First-principles data

Crystal  Symmetry  Method  Result  measured
CuNaPuTe₃  Cmcm, #63  r2SCAN+rVV10  formation energy relative to the convex hull 35 meV atom⁻¹; cohesive energy 3.65 eV/atom; ρ 6.82 g/cm³  -
Br₆NaNpRb  P-31c, #163  r2SCAN+rVV10  formation energy relative to the convex hull 24 meV atom⁻¹; cohesive energy 3.52 eV/atom; ρ 4.06 g/cm³; formation energy with SOC -1.761 eV/atom  -
IP₂₁Rb₄  Cmcm, #63  r2SCAN+rVV10  formation energy relative to the convex hull 0.0 meV atom⁻¹; cohesive energy 3.41 eV/atom; ρ 2.61 g/cm³; formation energy with SOC -0.363 eV/atom  -
BiNbO₄  P-1, #2  DFT (r2SCAN)  formation energy relative to the convex hull 8 meV atom⁻¹; cohesive energy 5.64 eV/atom; ρ 7.36 g/cm³; formation energy with SOC -2.215 eV/atom  BiNbO4 (phase not stated): density 7.297 g/cm³ (from XRD lattice parameters)
NiSn3(PO4)4  Pm  r2SCAN+U  formation energy relative to the convex hull 113 meV atom⁻¹; ρ 4.38 g/cm³; formation energy with SOC -2.094 eV/atom  -
Cs₂S₄SiZn  Fddd, #70  r2SCAN+rVV10  formation energy relative to the convex hull 10 meV atom⁻¹; cohesive energy 3.80 eV/atom; ρ 3.44 g/cm³  -
O₁₀Pu₃U₂  C2/m, #12  r2SCAN+U  formation energy relative to the convex hull 5 meV atom⁻¹; ρ 11.34 g/cm³  -
C₁₁H₁₀CdN₂O₅  P-1, #2  r2SCAN+rVV10  formation energy relative to the convex hull 155 meV atom⁻¹; cohesive energy 5.04 eV/atom; ρ 2.14 g/cm³  -
FeMg₁₄NiO₁₆  Pmmm, #47  r2SCAN+U  formation energy relative to the convex hull 9 meV atom⁻¹; ρ 3.95 g/cm³  -
AgPdSn2F11  C2/m  DFT (r2SCAN)  formation energy relative to the convex hull 23 meV atom⁻¹; cohesive energy 3.77 eV/atom; ρ 4.88 g/cm³; formation energy with SOC -2.219 eV/atom  -
PoSe₂Y₂  Immm, #71  r2SCAN+rVV10  formation energy relative to the convex hull 24 meV atom⁻¹; cohesive energy 5.20 eV/atom; ρ 5.55 g/cm³; formation energy with SOC -1.848 eV/atom  -
As₂F₇Rb  P1, #1  DFT (r2SCAN)  formation energy relative to the convex hull 20 meV atom⁻¹; cohesive energy 3.71 eV/atom; ρ 3.37 g/cm³  -